Simulation summary

1. KInSn2S6 in P1: r2SCAN+rVV10 net magnetic moment 0.00 μB per formula unit